Computed values

Q: What does GGA-PBE give for LiCuO in Cmcm, #63?
A: The unit cell volume is 158.7 Å³ and the number of atoms in the cell is 12.

Task: estimate the AM05 result for NaCeP2Se6 in P21/c, #14.
Answer: unit cell volume (40 atoms) 1023 Å³

Task: estimate the r²SCAN result for K2CeTe3O12 in R-3m, #166.
Answer: unit cell volume (hexagonal axes) 875.3 Å³ and number of formula units Z 3

Q: What does r²SCAN give for CaHfGe2 in P21/m, #11?
A: The unit cell volume (Z = 2) is 166.7 Å³.

Task: estimate the MACE-MPA-0 (machine-learned potential) result for CoPd2Ni in R3m, #160.
Answer: unit cell volume (hexagonal axes, 24 atoms) 321.9 Å³

Q: What does r²SCAN give for La2Pt6Al in R-3m?
A: The unit cell volume (hexagonal axes) is 1027 Å³, the number of atoms in the cell is 54 and the volume per atom is 19.01 Å³.

Q: What does r²SCAN give for VPd in Pnma, #62?
A: The unit cell volume is 223.1 Å³ and the number of formula units Z is 8.

Task: estimate the r2SCAN+D3(BJ)+SOC result for NbZn in P4/nmm, #129.
Answer: unit cell volume 65.32 Å³ and number of formula units Z 2

Task: estimate the r²SCAN result for AgCdPS4 in I-4, #82.
Answer: unit cell volume (14 atoms) 342.4 Å³

Q: What does r²SCAN give for MgTi2Pt4Zn in R-3m, #166?
A: The unit cell volume (hexagonal axes) is 367.0 Å³, the number of formula units Z is 3 and the volume per atom is 15.29 Å³.

Q: What does SevenNet-0 (machine-learned potential) give for W2GaC in Cm, #8?
A: The unit cell volume (8 atoms) is 107.3 Å³.

Q: What does optB88-vdW give for alpha-GeTe in R3m, #160?
A: The unit cell volume (hexagonal axes, 6 atoms) is 178.1 Å³ and the volume per atom is 29.68 Å³.

Task: estimate the HSE06+D3 result for AgBiSeBr2 in Cmc21.
Answer: unit cell volume (Z = 4) 523.2 Å³

Q: What does r²SCAN give for Sc7Cu2Te2 in Imm2, #44?
A: The unit cell volume is 486.2 Å³ and the number of formula units Z is 2.

Task: estimate the MS2 result for LiAuC2 in P-6m2.
Answer: unit cell volume 64.25 Å³, number of formula units Z 1 and volume per atom 16.06 Å³

Task: estimate the GGA-PBEsol result for orthorhombic tridymite (SiO2) in C2221.
Answer: unit cell volume 366.5 Å³ and number of atoms in the cell 24

Q: What does r²SCAN give for CdZnSe2 in P3m1?
A: The unit cell volume is 412.1 Å³, the number of atoms in the cell is 16 and the volume per atom is 25.76 Å³.

Q: What does B3PW91 give for Rb6TeSF2 in Fm-3m, #225?
A: The unit cell volume (Z = 4) is 1316 Å³ and the volume per atom is 32.90 Å³.

Q: What does r²SCAN give for Ca4FePtO8 in Cmmm?
A: The unit cell volume is 347.7 Å³, the number of atoms in the cell is 28 and the volume per atom is 12.42 Å³.

Q: What does GGA-PBEsol give for SrAgZn2In in Imm2?
A: The unit cell volume (Z = 2) is 219.9 Å³.

Task: estimate the PW91 result for Zr2CN in P4/mmm.
Answer: unit cell volume (4 atoms) 50.32 Å³

Task: estimate the AM05 result for BaPdSe2O6 in C2/c.
Answer: unit cell volume 683.4 Å³, number of atoms in the cell 40 and volume per atom 17.09 Å³

Task: estimate the r2SCAN+rVV10 result for C18H18BNO in P-1.
Answer: unit cell volume 676.3 Å³ and number of atoms in the cell 78

Q: What does GGA-PBEsol give for ω-Ti?
A: The unit cell volume (3 atoms) is 49.42 Å³ and the volume per atom is 16.47 Å³.